1. YPdAuAg (No. 22): SG4 unit cell volume (16 atoms) 290.3 Å³
2. Al2ZrN3 (P63mc): DFT-r2SCAN volume of the unit cell (Z = 2) 135.4 Å³, volume per atom 11.28 Å³
3. Sr6CrTi5IrV11O48 (No. 1): DFT-r2SCAN volume of the unit cell (Z = 1) 1027 Å³, volume per atom 14.27 Å³
4. palladium ditelluride (PdTe2) (No. 205): DFT-r2SCAN conventional cell volume 296.3 Å³, number of formula units Z 4